DFT results

With r²SCAN with HSE06 band edges, we obtain for a Ti substitutional on Ta in TaMgLaSrO6 [Pc] (in the growth that favours it most) a formation energy with Fermi level in mid gap of -0.45 eV.